Calculated properties

a-Hf–Sr–Sc–O–N (24.9 at.% Hf, 8.6 at.% Sr, 5.5 at.% Sc, 50.1 at.% O and 11 at.% N) was studied in r²SCAN+rVV10 (remark: a learned potential made the glass), where its 300 K min. thermal conductivity (Cahill-Pohl) equals 0.82 W/m-K, its glass-limit thermal conductivity from Cahill's formula for T ≫ Θ_D equals 0.89 W/m-K, its longitudinal sound speed c_L equals 4.57 km s⁻¹ and its transverse speed of sound equals 2.38 km s⁻¹.
Within r2SCAN, Ca5Cr3O13 [P63/m] is found to have a magnetic moment of 0.1 μ_B/atom.